DFT results

PBEsol predicts that tetragonal dimanganese arsenide (space group #129) has a unit-cell volume (6 atoms) of 78.54 Å³. r²SCAN+U predicts that orthorhombic nickel platinum oxide (Ni₃Pt₅O₁₂) (space group #71) has a unit cell volume (Z = 2) of 435.2 Å³ and a volume per atom of 10.88 Å³. GFN1-xTB (tight binding) predicts that cubic tin silicide (SnSi₇) (space group #215) has a unit cell volume of 183.7 Å³, a number of formula units Z of 1 and a volume per atom of 22.96 Å³. r²SCAN gives orthorhombic iridium diboride (space group #59) a cell volume (Z = 2) of 57.14 Å³. MS-PBEl gives cubic yttrium hafnium oxide (Y₃HfO) (space group #221) a unit cell volume of 113.1 Å³ and a number of formula units Z of 1. r²SCAN+rVV10 gives Bi4SeS (space group P-3m1) a unit cell volume (12 atoms) of 360.4 Å³. EAM (force field) predicts that FeCu3 (space group P4/mmm) has a unit cell volume of 47.53 Å³ and a number of formula units Z of 1. MACE-MPA-0+D3(BJ) (machine-learned potential) gives BaNb2O6 (space group Pbam) a cell volume of 256.4 Å³ and a number of atoms in the cell of 18. LDA predicts that rhombohedral silver yttrium indium iodide (Ag₂YInI₆) (space group #146) has a cell volume (hexagonal axes, Z = 3) of 1025 Å³. BLYP predicts that orthorhombic KTlSSe (space group #24) (remark: doubtful: it relaxed to a cell whose proportions differ from the given one's by over 8%) has a conventional cell volume of 602.3 Å³, a number of formula units Z of 4 and a volume per atom of 37.65 Å³. MACE-MPA-0 (machine-learned potential) gives Rb2NaAs (space group P63/mmc) a unit-cell volume of 298.3 Å³ and a number of atoms in the cell of 8. r²SCAN gives tetragonal intermetallic Zn₅In (space group #123) a volume of the conventional unit cell of 97.98 Å³ and a number of formula units Z of 1. optB88-vdW predicts that cubic intermetallic Na₂AuSn (space group #216) has a volume of the conventional unit cell of 358.5 Å³ and a number of formula units Z of 4. PBEsol predicts that cubic iron nickel nitride (Fe₃NiN) (space group #221) has a unit cell volume (Z = 1) of 51.31 Å³ and a volume per atom of 10.26 Å³. r²SCAN+D3(BJ) gives trigonal Mg₂SeBr₂ (space group #164) a conventional cell volume (5 atoms) of 119.1 Å³. PBE predicts that orthorhombic barium zirconium titanium oxide (Ba₂ZrTiO₆) (space group #25) has a volume of the unit cell of 143.2 Å³, a number of formula units Z of 1 and a volume per atom of 14.32 Å³. r²SCAN+D3(BJ)-ATM gives orthorhombic LuAP (space group #74) a unit cell volume of 197.1 Å³, a number of atoms in the cell of 20 and a volume per atom of 9.855 Å³. revTPSS predicts that CsCl-type rhodium aluminide has a cell volume V of 26.36 Å³, a number of formula units Z of 1 and a volume per atom of 13.18 Å³. BEEF-vdW gives orthorhombic ordered Ga₀.₂₅Al₀.₇₅P₀.₅As₀.₅ (space group #35) a volume of the unit cell of 356.5 Å³ and a number of atoms in the cell of 16. Stillinger-Weber (force field) gives orthorhombic Cd₄HgS₃Se₂ (space group #44) a unit cell volume of 519.8 Å³ and a number of formula units Z of 2. r²SCAN predicts that InAlN2 (space group Pmc21) has a unit cell volume of 102.1 Å³ and a number of formula units Z of 2. SevenNet-l3i5 (machine-learned potential) predicts that tetragonal AgCu₂SbS₄ (space group #121) has a unit cell volume (Z = 2) of 342.9 Å³. PBEsol gives NiCu (space group Pnma) a unit cell volume (Z = 8) of 172.4 Å³. vdW-DF2 gives tetragonal CsHSe (space group #107) a unit-cell volume (Z = 2) of 215.5 Å³.